Compound & Symmetry & System & Functional & Remark & Result \\
\hline
P6/mmm TiB2(10-12) on I-43m Ca4Al6O13(100) & - & - & r2SCAN+rVV10 & - & smallest cross-interface atomic separation 2.07 Å; dipole potential step across the interface 2.33 eV \\
Cu5InGe & #123 & - & r²SCAN & - & atomic volume 14 Å³/atom \\
Ba3YZr2O9 & #164 & - & HSE06 & - & theoretical VBM–CBM gap 0.0 eV \\
α-Al2O3 & - & C atom occupying an Al lattice site adjacent to a F atom occupying an O lattice site & HSE06 & C_Al–F_O(-3) has rearranged away from the named sites; C_Al–F_O(-4) can rearrange into a lower defect; C_Al–F_O(-4) has rearranged away from the named sites; C_Al–F_O(-4) may not be converged; C_Al–F_O can rearrange into a lower defect & (3−/4−) level relative to the valence band maximum 6.58 eV; (3−/4−) level's depth below the conduction band minimum 1.52 eV \\